Computed values

HSE06 predicts that Cu₂VO₃(AsO₄) [Cm, #8] has a high-frequency dielectric constant ε∞ of 3.83, an index of refraction of 1.96, a double refraction of 0.185, an electronic zero-frequency reflectivity R(0) of 0.105 and an αel of 16.1 Å³ per formula unit.